DFT results

Ba3BiSb2O9 [P-3m1] was studied in DFT (r2SCAN), where its Fermi-level density of states equals 0.19 per eV per atom.

YCu5In7 [Imm2] was studied in DFT (r2SCAN), where its Fermi-level density of states equals 0.25 per eV per atom.

Within DFT (r2SCAN), ordered Zr1.5Ti0.5CSb [P3m1] is found to have a Fermi-level density of states of 0.54 per eV per atom.

Within DFT (r2SCAN), Y2IrSi2 [C2/m] is found to have a Fermi-level density of states of 0.36 per eV per atom.